Calculated properties

1. B₂NP (space group P6̄m2, No. 187): LDA volume of the conventional unit cell 50.24 Å³, number of formula units Z 1
2. Ag₆InAu (space group Pmm2, No. 25): r²SCAN volume of the conventional unit cell 142.4 Å³, number of atoms in the cell 8